First-principles data

* CaPtGa intermetallic (#62), (100) facet, Ca-terminated, with Ga beneath: r2SCAN displacement of surface calcium atoms away from the middle of the slab -0.14 Å
* ScRu<sub>2</sub> intermetallic (#194), V<sub>Sc</sub>[0] defect, Sc-rich: r2SCAN (remark: ends as Ru on Sc's site beside a vacancy of Ru) net moment change 0.0 μ_B
* NaBa<sub>3</sub>BiO<sub>6</sub> (sodium barium bismuth oxide) (#167): r2SCAN shifted to the HSE06 gap absorption threshold for vertical transitions at α = 1 μm⁻¹ 3.84 eV, calculated energy difference ΔE (absorption onset minus band gap) 0.32 eV, absorption threshold for vertical transitions at α = 10 μm⁻¹ 4.16 eV, direct absorption coefficient at 589 nm 0.00 per μm, ideal solar cell efficiency η (thickness L = 0.5 μm, direct absorption) 0.2 %
* MgTaNbO6 (P21212): r2SCAN E<sub>hull</sub> 0.0 meV per atom, E<sub>coh</sub> per atom 6.75 eV per atom, ρ 6.41 g cm⁻³, formation energy with SOC -3.065 eV per atom
* KHg<sub>2</sub>MnCl<sub>8</sub> (potassium mercury manganese chloride) (#2): r2SCAN+U+rVV10 formation enthalpy -1.16 eV per atom
* Ce<sub>3</sub>NiSiS<sub>7</sub> (#173): r2SCAN principal component of the electric field gradient at the nickel site 7.77 ×10²¹ V/m², Ni-site field-gradient asymmetry parameter 0.09, Ni quadrupolar coupling constant C<sub>Q</sub> (absolute value) 30.4 MHz, Ni NQR frequency ν<sub>NQR</sub> (highest line) 15.2 MHz, principal component of the electric field gradient at the silicon site -0.97 ×10²¹ V/m², Si-site field-gradient asymmetry parameter 0.08
* Pd<sub>3</sub>Cu<sub>2</sub>Al intermetallic (#65): r2SCAN unscreened intraband plasma energy 5.19 eV, minimum unscreened ħω_p over polarizations 4.84 eV, −ε<sub>1</sub>/ε<sub>2</sub> at 633 nm 0.59, solar absorptance at zero transmittance 35 %, visible transmittance T<sub>vis</sub> at a film thickness of 10 nm 31 %, energy width ΔE of the hyperbolic window 0.00 eV
* Cu<sub>2</sub>HgSnTeSe<sub>3</sub> (#8): GW (G0W0 from HSE06) QP renormalization factor Z<sub>VBM</sub> 0.70, quasiparticle renormalization factor Z at the CBM 0.74